r2SCAN run on amorphous Ni46Ti54 (remark: a learned potential made the glass; some cells are partly ordered; not converged) finished: thermopower at 300 K = 1.9 μV/K